When TiPd9Te2 [P4/mmm] is calculated with r2SCAN meta-GGA, the ħω_p is 3.08 eV, the r.m.s. Fermi speed is 2.97 ×10⁵ m/s, the ρ0 × λ is 16.8 ×10⁻¹⁶ Ω m², the plasma frequency along the direction where it is lowest is 2.41 eV, the largest principal value of ωp is 3.37 eV and the product of resistivity and electron mean free path along the most favourable axis is 14.4 ×10⁻¹⁶ Ω m².

When Ca₅Rh₂Au₂ [Cmce] is calculated with r2SCAN meta-GGA, the ħω_p is 2.17 eV, the r.m.s. Fermi speed is 3.12 ×10⁵ m/s, the ρ0 × λ is 35.8 ×10⁻¹⁶ Ω m², the plasma frequency along the direction where it is lowest is 2.04 eV, the largest principal value of ωp is 2.37 eV and the product of resistivity and electron mean free path along the most favourable axis is 34.9 ×10⁻¹⁶ Ω m².